DFT results

With r²SCAN+U, we obtain for Mn₃CrO₆ [R3̄] a heat capacity Cv at 50 K of 16 J/(mol K), a heat capacity Cv at 100 K of 62 J/(mol K), a heat capacity Cv at 200 K of 144 J/(mol K), a heat capacity Cv at 298 K of 188 J/(mol K), a heat capacity Cv at 600 K of 231 J/(mol K) and a heat capacity Cv at 1000 K of 242 J/(mol K).